DFT-PBE run on Gd4N2O3 (space group #8) finished: total magnetic moment per formula unit = 0.00 Bohr magnetons
r2SCAN+U+rVV10 run on Co2F6Sn (space group #15) finished: magnetic moment = 0.00 μB per formula unit
DFT-PBEsol run on CaFeOS (space group #36) finished: magnetic moment per formula unit = 0.00 μB
DFT-r2SCAN run on RaSr (space group #221) finished: total magnetic moment = 0.00 μB per formula unit
DFT-r2SCAN run on CdGeNa2 (space group #63) finished: magnetic moment = 0.00 μB per formula unit
DFT-r2SCAN run on Ga3K (space group #119) finished: net magnetic moment = 0.00 μB per formula unit
DFT-r2SCAN run on AsLaMnSe (space group #129) finished: total spin moment per formula unit = 0.00 μB
DFT-HSE06 run on AlKO8S2 (space group #164) finished: net moment per formula unit = 0.00 μB